{"compound": "Pd", "method": "DFT (PBE)", "unit cell volume [Å³]": 61.85, "number of atoms in the cell": 4}
{"compound": "HfRh", "space_group": "#51", "method": "DFT (r2SCAN)", "unit cell volume [Å³]": 68.92, "number of atoms in the cell": 4}